Calculated properties

| Compound | Symmetry | Case | Functional | Remark | Result |
|---|---|---|---|---|---|
| tetragonal TiZnAgCuS4 | I-4, tetragonal | - | r2SCAN meta-GGA | - | calculated minimum direct band gap 1.142 eV |
| rhombohedral La2NBr | R-3m, rhombohedral | - | r²SCAN+rVV10 | - | V/N 23.1 Å³/atom |
| SrAgO2 | C2/m | at 300 K | r2SCAN meta-GGA | - | wavenumber below which modes carry 50% of the heat in a polycrystal with 100 nm grains 78 cm-1; wavenumber below which modes carry 90% of the heat in a polycrystal with 100 nm grains 285 cm-1 |
| InPO4 | Pnma | - | r2SCAN meta-GGA | - | E_form -2.24 eV/atom |
| Pt2Au7 | P-62m | - | r2SCAN meta-GGA | - | density of states at the Fermi energy 0.36 per eV per atom |
| monoclinic C14H16Ag2F6N6O8S2 | C2/m, monoclinic | - | HSE06 hybrid DFT | - | calculated VBM–CBM gap 2.88 eV |
| monoclinic WP2 | C2/m, monoclinic | Nb-on-W substitution, site fraction 1/12 | BEEF-vdW | doubtful: it includes the strain energy of another functional's geometry | substitutional energy -0.96 eV |
| orthorhombic Ba2SbS3 | Immm, orthorhombic | - | r²SCAN+rVV10 | - | unscreened Drude plasma frequency ħω_p 2.80 eV; minimum unscreened plasma energy over polarizations 0.23 eV; lowest plasmon frequency 0.82 eV; energy width of the transparent range above the plasmon 0.00 eV; solar absorptivity of the opaque material 63 %; luminous transmittance T_lum for a 10 nm thin film 76 % |
| cubic Zn3Hf3C | Fd-3m, cubic | - | r2SCAN meta-GGA | - | V/N 15.6 Å³/atom |
| monoclinic CuAgSe | C2/m, monoclinic | - | r2SCAN meta-GGA | - | ε″ (interband, 3 eV) 10; ε″ (interband, 5 eV) 7.1 |
| Pd5Pt6Ga | Immm | - | r2SCAN meta-GGA | - | real part of the relative permittivity at 633 nm -19; ε″(633 nm) 22 |
| monoclinic In2Y4O (10-1) | P2_1/m, monoclinic | In termination above 3 Y | r2SCAN meta-GGA | - | vacuum work function 3.69 eV |
| orthorhombic GaPdY | Pnma, orthorhombic | - | the RPA on the bulk modulus (on r²SCAN's orbitals) | - | bulk modulus K calculated within the RPA 107.3 GPa |
| orthorhombic GaFe5Mn2N8 (011) | Cmm2, orthorhombic | - | r2SCAN meta-GGA | - | γ_surf 1.48 J m⁻² |
| tetragonal ordered GaP0.2As0.8 | I-4m2, tetragonal | +0.8% isotropic strain within the (001) plane | r2SCAN meta-GGA | - | lowest q = 0 optical phonon frequency ν_opt (minus sign if imaginary) 65.35 cm-1 |
| tetragonal Cu12Hf | I4/mmm, tetragonal | - | r2SCAN meta-GGA | - | density of states at the Fermi energy 0.37 per eV per atom |
| monoclinic W2TiScC3 | Cm, monoclinic | - | r2SCAN meta-GGA | - | resistivity–mean free path product along the worst axis 23.2 ×10⁻¹⁶ Ω m² |
| rhombohedral In7Au2Ba3 | R-3m, rhombohedral | - | r2SCAN meta-GGA | - | closest Au–In contact distance 2.85 angstrom; NN In–In separation 3.10 angstrom; closest Ba–Au contact distance 3.68 angstrom; closest Ba–In contact distance 3.72 angstrom |
| NaErO2 | C2/c | Na vacancy, site 4e at 0 0.06 0.25 | r²SCAN with HSE06 band edges | further charges may be stable | ZPL position for electron capture by a center of charge 0 4.81 eV; Franck-Condon shift dFC for capture of an electron by a center of charge 0 1.08 eV; average phonon energy for electron capture in charge state 0 46 meV; lower bound on the HR factor for electron capture at charge 0 23.6; classical electron capture barrier ΔEb (initial charge 0) 3.24 eV; emission peak energy for radiative electron capture in charge state 0 3.73 eV |
| Rb4CaBr6 | R-3c | - | r²SCAN+rVV10 shifted to the HSE06 gap | - | n(0) 1.67; electronic contribution to the dielectric constant 2.77; n(589 nm) 1.69; long-wavelength birefringence 0.006; birefringence at 589 nm 0.006; Abbe coefficient 37 |
| rhombohedral SnY3Li3S8 | R-3m, rhombohedral | - | r2SCAN meta-GGA | - | average net Bader charge per Li atom 0.91 e; average net Bader charge per Y atom 2.04 e; average net Bader charge per Sn atom 1.70 e; average net Bader charge per S atom -1.32 e |
| tetragonal SnSrRb2O4 | I-4, tetragonal | - | r²SCAN shifted to the HSE06 gap | - | E_onset (direct absorption, α = 1/μm) 4.44 eV; calculated absorption onset energy minus bandgap 0.34 eV; E_onset (direct absorption, α = 10/μm) 4.91 eV; absorption coefficient at 589 nm from direct transitions 0.00 per μm; photovoltaic efficiency limit of a 0.5 μm film from direct optical transitions 0.0 % |
| tetragonal NiBi2O6 | P4_2/mnm, tetragonal | - | r²SCAN+U | - | calculated derivative of the smallest direct gap with respect to ln V -1.89 eV; slope of ln(magnetic moment) vs. ln(volume) 0.05; bulk modulus under hydrostatic loading 150 GPa |
| triclinic C30H38O6 | P-1, triclinic | - | r²SCAN+rVV10 | - | E_above_hull 146 meV atom⁻¹; E_coh 4.78 eV/atom; ρ 1.29 g/cc |
| tetragonal AlAg2BSe4 | I-4, tetragonal | mobile electrons | HSE06 + SOC | - | Seebeck coefficient S at T = 900 K and doping concentration 1e+18 cm⁻³ -410 μV K⁻¹; Seebeck coefficient S at T = 900 K and doping concentration 1e+19 cm⁻³ -220 μV K⁻¹; Seebeck coefficient S at T = 900 K and doping concentration 1e+20 cm⁻³ -81 μV K⁻¹ |
| tetragonal Al3AgAs2Te2 | P-4m2, tetragonal | - | r²SCAN+rVV10 | - | E_form -0.47 eV/atom |
| orthorhombic ordered In0.5Ga0.5BP2 | Amm2, orthorhombic | - | r2SCAN meta-GGA | - | V/N 16.8 Å³/atom |
| rhombohedral MnV3 | R-3m, rhombohedral | - | r2SCAN meta-GGA | - | TN 958 K; mean-field ordering temperature 1530 K; ΘCW -2640 K; total magnon bandwidth W_mag 625 meV; max. magnon speed 170 km s⁻¹; minimum spin-wave velocity 93 km s⁻¹ |
| monoclinic Mo2S5 | C2/c, monoclinic | - | r²SCAN+rVV10 | - | V/N 18.2 Å³/atom |
| tetragonal SnZnAg2Te4 | I-4, tetragonal | Al-on-Sn substitution, in the growth environment that most promotes this defect | r²SCAN+rVV10 with HSE06 band edges | - | defect formation enthalpy with the Fermi energy at midgap 0.02 eV |
| tetragonal Zn3GeP2Se2 | I-42d, tetragonal | - | HSE06 hybrid DFT | - | calculated smallest direct gap 1.57 eV; calculated SOC-corrected band gap 1.48 eV |
| triclinic In2MnTlO6 | P1, triclinic | - | r²SCAN+U | - | effective mass of electrons 0.25 m_0 |